{"formula": "Ni8N", "sg": "Fm-3m", "xc": "r²SCAN", "CIE L*": 82, "CIELAB b*": 2, "C* value in CIELAB color space": 2}
{"formula": "monoclinic BaMgZn2Ge2", "sg": "C2/m, No. 12", "xc": "r²SCAN", "unit cell dimension a [Å]": 7.478, "lattice constant b [Å]": 4.339, "lattice constant c [Å]": 8.118, "crystallographic density Dx [g/cc]": 5.518, "⟨dNN⟩ [Å]": 2.724, "Ba–neighbour distance averaged over the 14 closest atoms [Å]": 3.594}
{"formula": "CaRhO3", "sg": "P6322", "xc": "r²SCAN", "average Ca Bader charge [e]": 1.63, "average Rh Bader charge [e]": 1.53, "average O Bader charge [e]": -1.05}
{"formula": "β-Ga2O3", "case": "defect pair of Zn at the Ga position and Hf at the Ga position (Zn_Ga–Hf_Ga)", "xc": "PBE0", "trap level Et − Ev (0/+1) [eV]": 0.96}
{"formula": "Rb2WF7", "sg": "Pmn21", "xc": "r2SCAN+U", "calculated direct gap Eg^dir [eV]": 2.10, "calculated E_gap with SO coupling [eV]": 2.04}
{"formula": "BaSrZrSnO6", "sg": "F-43m", "xc": "r²SCAN", "Pugh's ductility index (B/G)": 1.67, "longitudinal sound velocity [km s⁻¹]": 6.89, "transverse sound velocity [km s⁻¹]": 3.98, "average elastic wave velocity vm [km s⁻¹]": 4.42, "ΘD [K]": 544, "glass limit of κ_lat [W/m·K]": 1.4}
{"formula": "orthorhombic LaCu4Al", "sg": "Cmmm, No. 65", "xc": "r²SCAN", "Cu–Al nearest-neighbor distance [Å]": 2.55, "Cu–Cu nearest-neighbor distance [Å]": 2.57, "La–Cu nearest-neighbor distance [Å]": 2.96}
{"formula": "tetragonal SrCdZnSi2", "sg": "I-4m2, No. 119", "xc": "HSE", "enthalpy of formation [eV/atom]": -0.2}
{"formula": "monoclinic CsNa2Te2", "sg": "P2_1/m, No. 11", "xc": "r2SCAN+rVV10", "PDOS(EF) of tellurium 5s orbitals per eV per atom of Te": 0.011, "PDOS(EF) of tellurium 5p orbitals per eV per atom of Te": 0.12}
{"formula": "cubic MgO(100)/hexagonal CdSe(10-10)", "xc": "r2SCAN+rVV10", "work of separation W_sep [J/m^2]": 0.353, "smallest cross-interface atomic separation [Å]": 2.33, "interface dipole (ID) [eV]": -1.14}
{"formula": "SnGe3Pb6", "sg": "R3m", "xc": "DFT-LDA", "cell volume per atom [Å³/atom]": 32}
{"formula": "hexagonal LiBa2AuAs2", "sg": "P-6m2, No. 187", "xc": "PBEsol+D3(BJ)", "remark": "doubtful: it includes the strain energy of another functional's geometry", "enthalpy of formation [eV/atom]": -1.0}
{"formula": "rhombohedral Rb2SrNb6Cl18", "sg": "R-3, No. 148", "xc": "r2SCAN+rVV10", "enthalpy of formation [eV/atom]": -1.9}
{"formula": "monoclinic NbWMoC3", "sg": "Cm, No. 8", "xc": "WC", "density of states within about 0.2 eV of the Fermi energy [states/eV per atom]": 0.493}
{"formula": "cubic CaCu3Cr4O12", "sg": "Im-3, No. 204", "xc": "r2SCAN+U", "fractional change in magnetic moment per fractional change in volume": 0.56, "B [GPa]": 224}
{"formula": "tetragonal Cs2EuI2Cl2", "sg": "I4/mmm, No. 139", "xc": "r2SCAN+rVV10", "cesium electric field gradient (Vzz) [×10²¹ V/m²]": 0.177, "EFG asymmetry parameter η at the Cs site": 0.00, "magnitude of e²qQ/h at the Cs site [MHz]": 0.015, "highest-frequency Cs NQR line [MHz]": 0.003, "europium electric field gradient (Vzz) [×10²¹ V/m²]": 5.68, "EFG asymmetry parameter η at the Eu site": 0.00}